Simulation summary

Compound; Space group; Theory; Volume of the unit cell [Å³]; Number of atoms in the cell
LiIrS₂; P3̄m1, No. 164; r2SCAN+D3(BJ)-ATM; 62.41; 4